| Formula | Symmetry | Method | per cent change in a-axis length for a unit-cell volume change of 1 per cent | Axial strain ε_b (%) at a volume strain of 1% | Percentage change in lattice constant c for a volume change of 1% |
|---|---|---|---|---|---|
| TaNbO5 | Pnma | DFT-r2SCAN | 0.34 | 0.21 | 0.45 |
| Sr2CuF6 | #64 | DFT-r2SCAN | 0.22 | 0.39 | 0.39 |